First-principles data

Compound & Symmetry & Method & Result \\
\hline
Cr$_{11}$Cs$_2$Rb$_8$Te$_{16}$ & Cm, #8 & r2SCAN & unit cell volume (Z = 2) 2699 Å³ \\
Mo$_5$Si$_3$ & P6$_3$/mcm, #193 & r2SCAN & unit cell volume 230.4 Å³; number of formula units Z 2 \\
Bi$_2$Pd & Pa$\bar{3}$, #205 & r2SCAN & conventional cell volume 310.8 Å³; number of formula units Z 4 \\
IrMnNiSnV$_4$ & P4/nmm, #129 & r2SCAN & cell volume V 224.8 Å³; number of atoms in the cell 16; volume per atom 14.05 Å³ \\
HfN$_8$Si$_5$ & Pm, #6 & SevenNet-0 (machine-learned potential) & volume of the unit cell (Z = 1) 163.0 Å³ \\
InGa2Al3N6 & P3m1 & optB88-vdW & unit-cell volume (Z = 1) 143.1 Å³ \\
defect chalcopyrite Ga$_2$Se$_4$Zn & - & HSEsol & unit cell volume (Z = 2) 329.0 Å³; volume per atom 23.50 Å³ \\
AlB$_2$ & P6/mmm, #191 & r2SCAN+D3(BJ)-ATM & cell volume V (Z = 1) 25.12 Å³ \\
BaIn3Sn & Cmcm & r2SCAN & cell volume 623.2 Å³; number of formula units Z 4 \\
Al$_2$N$_4$SnZn & I$\bar{4}$, #82 & AM05 & volume of the conventional unit cell (Z = 2) 189.5 Å³ \\
C7Si & P-4m2 & LAK & cell volume 54.56 Å³; number of formula units Z 1 \\
LuNaO$_8$W$_2$ & I$\bar{4}$, #82 & r2SCAN & volume of the unit cell 294.2 Å³; number of formula units Z 2; volume per atom 12.26 Å³ \\